Sb4O4SeS (space group Pm); r²SCAN+D4; unit-cell volume (Z = 1): 223.7 Å³